HSE06 predicts that La2AgP2O (space group C2/m) has a cell volume V of 505.4 Å³ and a number of atoms in the cell of 24. rVV10 predicts that Nb2MoReS8 (space group P3m1) has a cell volume V (Z = 1) of 231.7 Å³. PET-MAD-S 1.6 (machine-learned potential) gives Hg2Al (space group Cmmm) a cell volume V of 266.9 Å³, a number of atoms in the cell of 12 and a volume per atom of 22.24 Å³. PBE+D3(BJ) gives Bi2TeSe (space group P3m1) a cell volume V of 375.6 Å³, a number of formula units Z of 3 and a volume per atom of 31.30 Å³.